With r2SCAN+rVV10, we obtain for Mn₂NCl (Pm) a magnetic moment of 0.00 μB per formula unit.

Calculations on V₂BiKO₆ (P4mm) with PBE+U yield a magnetic moment of 0.00 μB per formula unit.

Calculations on Al9O12(NO2)F2 (P-1) with r2SCAN+rVV10 yield a magnetic moment of 0.00 μB per formula unit.

Calculations on kesterite SnZnAg₂Te₄ with hybrid DFT (HSE06) yield a magnetic moment of 0.00 μB per formula unit.

With r2SCAN+rVV10, we obtain for KI₂O₅F (Pc) a magnetic moment of 0.00 μB per formula unit.

Calculations on Pt₄Ge (Cmmm) with DFT (r2SCAN) yield a magnetic moment of 0.00 μB per formula unit.

Calculations on AuInO2 (P63/mmc) with DFT (r2SCAN) yield a magnetic moment of 0.00 μB per formula unit.

With r2SCAN+rVV10, we obtain for NiNbF8 (P-1) (remark: the magnetic order is undecided) a magnetic moment of 1.0 μB per formula unit.

With PBE+U, we obtain for Mn₂LaLiF₈ (I422) a magnetic moment of 0.00 μB per formula unit.

Calculations on AlBeCoTi (F4̄3m) with DFT (r2SCAN) yield a magnetic moment of 0.00 μB per formula unit.

With r2SCAN+rVV10, we obtain for Ga2Sn2O7(N2O) (P21) a magnetic moment of 0.00 μB per formula unit.

Calculations on Sc4Se3SCl4 (P21/m) with r2SCAN+D4 yield a magnetic moment of 0.00 μB per formula unit.